BaGa₃LaO₇ (Cmm2) (temperature: 300 K) was studied in r2SCAN meta-GGA, where its cubic-to-harmonic force ratio in percent at classical thermal displacements equals 17, its four-phonon percentage of the total scattering rate of heat-carrying phonons equals 16 and its percentage of lattice thermal conductivity from wave-like tunnelling equals 28.